r2SCAN with HSE06 band edges predicts that an O monovacancy in double perovskite Ba2DyNbO6 (defect formation energy minimized over growth conditions) (remark: further charges may be stable; The perfect crystal gains by a distortion that a defect or a carrier set off in another calculation, so it is probably unstable at 0 K, and these numbers are for the undistorted form) has a defect formation energy of the +2 charge state for EF at the valence band edge of -6.16 eV, a defect formation energy of the +1 charge state for EF at the valence band edge of -2.69 eV and a defect formation energy of the 0 charge state for EF at the valence band edge of 1.49 eV.
r2SCAN with HSE06 band edges predicts that F substituting for O in Ba3(BO3)P in P6_3/mmc (defect formation energy minimized over growth conditions) has a defect formation energy of the -1 charge state for EF at the valence band edge of 4.14 eV.